compound; symmetry; method; remark; total spin moment per formula unit [μB]
Rb2KTlCl4; R3m; r2SCAN+rVV10; -; 0.00
Li3UF6; Cmcm; hybrid DFT (HSE06); -; 3.0
CoNi2Pd; R-3m; hybrid DFT (HSE06); "doubtful: the cells may be in different spin or electronic states, so their differences needn't come from the stated change; another spin order may be lower"; 4.07
Zr4MoSi3; I4/mcm; DFT (r2SCAN); -; 0.00
NaNbTe2; R3m; r2SCAN+rVV10; -; 0.00
SbNiO3; Pnma; OFR2; not the ground state; 1.78
Cs2SiTeSe2; C2/m; DFT (r2SCAN); -; 0.00
Fe4Ru7PdSn4; P-43m; DFT (r2SCAN); -; 18.19
Tl2CrF6; P-3m1; DFT (PBEsol); other calculations of this phase find no net moment; 2.00
Na2Cu8Se5; C2; hybrid DFT (HSE06); -; 0.00
MgFeCr4O8; Imm2; DFT (r2SCAN); another spin order may be lower; 4.00
NiCu3; P-6m2; DFT (r2SCAN); -; 0.00
K4NaCo12Te12; Cmmm; DFT (r2SCAN); -; 0.00
CsLaCdSe3; Cmcm; r2SCAN+rVV10; -; 0.00
RbSCN; R3m; r2SCAN+rVV10; -; 0.00
Rb2ZnO2; I4/mmm; DFT (PBE); -; 0.00